DFT results

| formula | symmetry | functional | result |
|---|---|---|---|
| Hf3CrAl2C2 | P3m1 | DFT-PBEsol | unit cell volume 119.0 Å³; number of formula units Z 1 |
| orthorhombic MnTe2 | Cmce, No. 64 | r2SCAN+rVV10 | unit cell volume (Z = 4) 323.3 Å³; volume per atom 26.95 Å³ |
| monoclinic ordered Ti0.75Hf0.25O2 | Pm, No. 6 | PET-OMAD-S (machine-learned potential) | unit cell volume (12 atoms) 209.0 Å³ |
| hexagonal SnMoS2Se2 | P-6m2, No. 187 | rev-vdW-DF2 | unit cell volume 128.1 Å³; number of atoms in the cell 6 |
| monoclinic Co4Fe4PdPt3Ni4 | C2/m, No. 12 | DFT-PBEsol | unit cell volume 384.0 Å³; number of formula units Z 2 |
| wurtzite SiGe | - | DFT-PBEsol | unit cell volume 84.75 Å³; number of formula units Z 2; volume per atom 21.19 Å³ |
| orthorhombic Hg3F2 | Fdd2, No. 43 | r2SCAN+D4 | unit cell volume (40 atoms) 811.2 Å³ |
| WC-type NbN | - | AM05 | unit cell volume (2 atoms) 21.31 Å³ |